{"formula": "MgCd₃B₈", "sg": "P6/mmm, #191", "xc": "MACE-MPA-0 (machine-learned potential)", "volume of the conventional unit cell [Å³]": 130.7, "number of formula units Z": 1}
{"formula": "MnZn₂Al₆", "sg": "P6̄2c, #190", "xc": "DFT-PBEsol", "volume of the conventional unit cell [Å³]": 260.1, "number of formula units Z": 2}
{"formula": "Nb₅GaC₂", "sg": "Immm, #71", "xc": "DFT-r2SCAN", "volume of the conventional unit cell (Z = 2) [Å³]": 232.2, "volume per atom [Å³]": 14.51}
{"formula": "SrCuPtGa₂", "sg": "I4̄m2, #119", "xc": "DFT-PBEsol", "volume of the conventional unit cell [Å³]": 191.3, "number of atoms in the cell": 10}
{"formula": "Li₄Ta₃NbO₁₂", "sg": "Im3̄m, #229", "xc": "DFT-r2SCAN", "volume of the conventional unit cell [Å³]": 486.9, "number of formula units Z": 2, "volume per atom [Å³]": 12.17}
{"formula": "Cs₂Rb₂WSeO₆", "sg": "P3, #143", "xc": "DFT (LDA)", "volume of the conventional unit cell (12 atoms) [Å³]": 270.3, "volume per atom [Å³]": 22.53}
{"formula": "ScTaIr₂Sb₂", "sg": "Pmn2₁, #31", "xc": "DFT-PBEsol", "volume of the conventional unit cell (12 atoms) [Å³]": 240.3, "volume per atom [Å³]": 20.03}
{"formula": "B20 RhSn", "xc": "PET-OMAD-S (machine-learned potential)", "volume of the conventional unit cell [Å³]": 134.5, "number of atoms in the cell": 8}
{"formula": "alpha-manganese sulphate", "xc": "DFT-PBE", "volume of the conventional unit cell [Å³]": 301.5, "number of atoms in the cell": 24}
{"formula": "Zr2Si3C5", "sg": "P3m1", "xc": "SCAN", "volume of the conventional unit cell [Å³]": 126.8, "number of formula units Z": 1}
{"formula": "Au2ZnHfS4", "sg": "I-42m", "xc": "WC", "volume of the conventional unit cell (16 atoms) [Å³]": 353.3}
{"formula": "Hf3Ti3NiSb2", "sg": "P-62m", "xc": "DFT-r2SCAN", "volume of the conventional unit cell [Å³]": 170.9, "number of formula units Z": 1}
{"formula": "Na₃ScO₃", "sg": "Pm3̄m, #221", "xc": "DFT-r2SCAN", "volume of the conventional unit cell (Z = 1) [Å³]": 88.55}
{"formula": "Ru₉Pt", "sg": "P6̄m2, #187", "xc": "GFN1-xTB (tight binding)", "volume of the conventional unit cell (Z = 1) [Å³]": 145.6, "volume per atom [Å³]": 14.56}
{"formula": "L12 lanthanum tristannide", "xc": "SevenNet-l3i5 (machine-learned potential)", "volume of the conventional unit cell (4 atoms) [Å³]": 111.5, "volume per atom [Å³]": 27.87}
{"formula": "CsRaBi", "sg": "P4/nmm, #129", "xc": "DFT-PBE", "volume of the conventional unit cell [Å³]": 356.4, "number of formula units Z": 2}